Crystal & Space group & Functional & Result \\
\hline
Au1 Br3 Cl2 Rb6 & C2/m, no. 12 & r²SCAN+rVV10 & field gradient Vzz (Cl) -0.199 ×10²¹ V/m²; field gradient's asymmetry (Cl) 0.92; quadrupole coupling size (Cl) 0.394 MHz; highest NQR line (Cl) 0.223 MHz \\
Sc3HfAl8 & R3m & r²SCAN & field gradient Vzz (Hf) 0.04 ×10²¹ V/m²; field gradient's asymmetry (Hf) 0.00; quadrupole coupling size (Hf) 3.49 MHz; highest NQR line (Hf) 0.747 MHz \\